Calculations on the N_O-F_O associate in Si₂N₂O in #36 with PBE0 yield a (0/+) donor level above the valence band of 1.85 eV.
With r²SCAN, we obtain for Ca₂RhPt₃Sb₄ in #115 an unscreened Drude ħω_p of 3.92 eV, a minimum unscreened plasma energy over polarizations of 3.05 eV, an energy of the lowest-lying plasmon of 13.83 eV, a −ε_1/ε_2 at 633 nm of 0.38, a solar absorptance of an opaque sample of 43 % and a light transmittance τ_v of a 10 nm layer of 42 %.
Calculations on Mg₄Ag₃Ga₄ in #12 with r²SCAN yield an ε_1 at 633 nm of -17 and an absorptive part ε_2 of the complex permittivity for 633 nm light of 26.
With r2SCAN+U, we obtain for LiCoPaO₄ in #74 an energy above the hull (EAH) of 115 meV/atom, a mass per unit volume of 6.58 g/cm3 and an E_form (SOC) of -2.753 eV per atom.
Calculations on Pb3Ti2O7 in Cmc21 with HSE06+D3 yield a calculated direct gap E_g^dir of 3.46 eV, a calculated band gap in the presence of spin-orbit coupling of 3.15 eV, a mass per unit volume of 8.65 g/cm3 and an E_compound − E_competing phases of 42 meV/atom.
Calculations on Pm-3n W(111) on P-3m1 Pr2O2Se(0001) with r2SCAN+rVV10 (remark: this method failed a lab check: work of separation) yield an ideal work of separation (W_sep) of 3.07 J m-2.
Calculations on ReNCl₄ in #79 with r2SCAN+SOC (remark: The undoped crystal's own electrons and holes change the coefficient by 10 μV/K or more up to 10¹⁹ per cm³ at 900 K, and the second set's often at heavier doping and lower temperature too. Those values hang on the gap, and on giving electrons and holes the same relaxation time. r2SCAN usually makes a gap too narrow. HSE06 gives these bands a gap of 1.87 eV) yield an undoped conductivity σ divided by scattering time τ at 600 K of 0.00019 ×10¹⁸ per Ω m s and an undoped conductivity σ divided by scattering time τ at 900 K of 0.012 ×10¹⁸ per Ω m s.
With r²SCAN, we obtain for Sr₂Zn₂Sn in #12 a ħω_p of 2.37 eV, a v_F,rms of 4.35 ×10⁵ m/s, an electrical resistivity times electron MFP of 39.3 ×10⁻¹⁶ Ω m², a min. plasma freq. of 1.63 eV, an ω_p,max of 3.13 eV and an electrical resistivity times electron mean free path (ρ·λ) for transport along the best axis of 22.8 ×10⁻¹⁶ Ω m².
With GGA-PBEsol, we obtain for PbZn₃Se₂Te₂ in #6 a G_H of 14.60 GPa, a VRH-averaged elastic modulus E of 39.02 GPa, a ν (Hill average) of 0.336, a speed of sound (longitudinal, polycrystalline) of 3.099 km s⁻¹ and a polycrystalline shear wave velocity of 1.539 km s⁻¹.
Calculations on TiVCr₄ in #216 (lattice parameters set to TiTaCr₄ values) with r²SCAN (remark: without LO-TO splitting) yield a highest-frequency Γ mode without LO–TO splitting of 405 1/cm.
With r²SCAN, we obtain for Bi₂PdO₄ in #108 a light transmittance τ_v of a 10 nm layer of 70 %, a hyperbolic spectral bandwidth Δ(ħω) of 0.06 eV and a mean ε2 over 800–2500 nm (interband only, no Drude term) of 1.1.
Calculations on MnGeS₄ in #12 with r2SCAN+rVV10 yield a B/G ratio of 1.51, a v_l of 4.51 km s⁻¹, a shear sound velocity of 2.67 km s⁻¹, an average acoustic velocity of 2.96 km s⁻¹, a Debye temperature θ_D of 329 K and a minimum lattice contribution to the thermal conductivity of 0.77 W m⁻¹ K⁻¹.